When Sb2Se3 in C2/m is calculated with r2SCAN + SOC (remark: The undoped crystal's own electrons and holes change the coefficient by 10 μV/K or more up to 10¹⁸ per cm³ at 600 K and up to 10¹⁹ at 900 K, and the second set's often at heavier doping and lower temperature too. Those values, of which some even have their sign reversed, hang on the gap, and on giving electrons and holes the same relaxation time. r2SCAN usually makes a gap too narrow. HSE06 gives these bands a gap of 0.75 eV), the intrinsic S(300 K) along the σ_max axis is -336 μV K⁻¹, the intrinsic S(600 K) along the σ_max axis is -378 μV K⁻¹, the intrinsic S(900 K) along the σ_max axis is -332 μV K⁻¹, the undoped Seebeck coefficient along the second-best conducting direction at 300 K is -627 μV K⁻¹ and the undoped Seebeck coefficient along the second-best conducting direction at 600 K is -257 μV K⁻¹.
We ran HSE12s on the (100) surface of Ni2SiSr in Pmmn (slab thickness = 6.0 Å) and found that its electronic density of states near the Fermi level (within about 0.2 eV) is 0.514 states/eV per atom.
When Ba2PtSe in R-3m is calculated with PBEsol (remark: without LO-TO splitting), the top zone-centre optical mode is 124 cm^-1.
When a (110)-oriented film of Au3SbSn2 (thickness ≈ 13 Å, indices referred to the ordered cell, Si substituted for the outermost Sn) is calculated with HSE06, the calculated band gap E_g is 0.00 eV.
We ran HSE06+BSE on F5K2NaOTi in I4mm and found that its binding energy E_b of the lowest-energy direct exciton is 3.955 eV and its optical gap (lowest bright exciton) is 4.755 eV.
When Cs15Ca16NiI16Br32 in Cm is calculated with r2SCAN0, the formation energy from the elements is -2.15 eV/atom.
When spinel magnesium scandium selenide in Fd-3m is calculated with r2SCAN+rVV10, the formation energy from the elements is -1.83 eV/atom.
When Y vacancy in Y3BiSe6 in P21/m (site 2e at 0.34 0.25 0.92) is calculated with HSE06 (remark: further charges may be stable), the (3+/+) thermodynamic transition level above the valence band edge is 0.44 eV, the (3+/+) thermodynamic transition level below the conduction band edge is 1.70 eV, the (+/3−) thermodynamic transition level above the valence band edge is 0.76 eV and the (+/3−) thermodynamic transition level below the conduction band edge is 1.39 eV.
We ran SevenNet-l3i5 (machine-learned potential) on Fe4Hf3Ti in P4/mmm and found that its formation energy from the elements is -0.40 eV/atom.
We ran r2SCAN on O12Sr4TiV3 in Im-3m and found that its mean atomic volume is 11.5 Å3/atom.
When α-strontium phosphate in R-3m is calculated with HSE06, the calculated direct gap E_g^dir is 7.61 eV and the calculated band gap with SOC is 7.43 eV.
When a Si-for-Al substitution in AlInTe3 in Cc is calculated with DD-RSH-CAM, the (+/0) thermodynamic transition level above the valence band edge is 1.31 eV, the (+/0) thermodynamic transition level below the conduction band edge is 0.52 eV, the (0/−) thermodynamic transition level above the valence band edge is 1.35 eV and the (0/−) thermodynamic transition level below the conduction band edge is 0.48 eV.
We ran r2SCAN+rVV10 on ClLa2Os2 in P63/mmc and found that its chlorine 3p occupation number per atom is 5.4 and its band center ε_3p − E_F of occupied Cl states is -6.51 eV.
When ErLi4Te8Tm3 in R-3m is calculated with r2SCAN+rVV10, the formation energy from the elements is -1.50 eV/atom.
When β-gallium nitride ((110) in-plane biaxial strain of -3%, no out-of-plane cell relaxation) is calculated with PET-MAD-S 1.6 (machine-learned potential), the energy relative to the unstrained structure is 31.77 meV atom⁻¹ and the half-trace of the in-plane stress tensor (compression negative) is -15.91 GPa.
When LiRhS2 in P-3m1 is calculated with PBEsol+DMFT, the maximum long-time d-shell magnetic moment in the paramagnetic phase is 0.000 μ_B and the maximum instantaneous local moment of a d shell is 1.159 μ_B.
When LuTi2Ga4 in I4/mmm (+1.2% uniaxial strain along [001]) is calculated with HSE06, the lowest Γ-point phonon frequency excluding acoustic modes (imaginary reported as negative) is 76.41 cm^-1.
We ran r2SCAN+D3(BJ) on scheelite scandium vanadate ((001) biaxial strain, ε = -0.75%) and found that its low-frequency dielectric constant is 20.5.
When a Lu–F defect pair (Lu_Hf–F_i) in baddeleyite-type hafnium oxide is calculated with HSE06 (remark: Lu_Hf–F_i(0) can rearrange into a lower defect; the host may rearrange around Lu_Hf–F_i(0); Lu_Hf–F_i can rearrange into a lower defect), the net magnetic moment of the defect with charge 0 is 0 μ_B.
We ran r2SCAN on C8CoRu3Sc4 in I-42m (at 1.5 gigapascals) and found that its volumetric change is -0.711 %.
When MoN3Ta2 in P-62c is calculated with r2SCAN, the mass per unit volume is 12.34 g/cm^3, the mean nearest-neighbour distance is 2.065 Å, the length of lattice vector a is 5.186 Å, the c-axis length is 5.776 Å and the average distance from the Mo site to its 6 nearest neighbors is 2.158 Å.
When F6KPuRb2 in C2/m is calculated with r2SCAN+U, the calculated direct gap E_g^dir is 2.25 eV and the calculated band gap with SOC is 1.80 eV.
We ran HSE06 on C14H13IN2O5 in Cc and found that its calculated direct gap E_g^dir is 4.04 eV, its calculated band gap with SOC is 3.97 eV and its calculated lowest direct energy gap with spin–orbit effects is 3.98 eV.
When CaTi2N3 in Immm is calculated with LDA (remark: doubtful: it includes the strain energy of another functional's geometry), the formation energy from the elements is -1.83 eV/atom.
We ran r2SCAN on BaCu3Ni2 in Cmcm and found that its incompressibility is 87 GPa.
We ran r2SCAN on Fe2Co3Al in Cmmm (remark: metallic, and in good metals electrons carry most of the heat) and found that its ratio of bulk modulus to shear modulus is 1.68, its longitudinal sound velocity v_L is 6.94 km/s, its transverse acoustic velocity is 4.00 km/s, its Debye velocity is 4.44 km/s, its Debye temp. is 587 K and its minimum lattice thermal conductivity is 1.6 W/mK.
When RbS3U in Pm-3m is calculated with HSE06, the calculated direct gap E_g^dir is 1.58 eV.
When I4LiPu in P2/m is calculated with r2SCAN+rVV10, the formation energy from the elements is -1.38 eV/atom.
When S2SeSn2Te3Ti in Cm is calculated with r2SCAN+D3(BJ), the average bond length from Se to its 3 closest atoms is 2.623 Å and the average bond length from Te to its 3 closest atoms is 2.881 Å.
When CuGe4O12Tb2 in P-1 is calculated with r2SCAN shifted to the HSE06 gap, the n(589 nm) at 35° from the b axis is 1.71, the refractive index at 589 nm at 21° to the c axis is 1.78 and the 589 nm refractive index along an indicatrix axis inclined at 51° to a is 1.79.
When F6HPd in C2/m ((001) biaxial strain, ε = +1.5%) is calculated with PBEsol+DMFT, the maximum long-time d-shell magnetic moment in the paramagnetic phase is 0.581 μ_B and the maximum instantaneous local moment of a d shell is 1.328 μ_B.
We ran r2SCAN + SOC on FeNi in C2/m and found that its Ni orbital moment for magnetization along the b axis is 0.044 μ_B and its orbital moment per Ni atom for M ∥ [1 0 0.09] is 0.050 μ_B.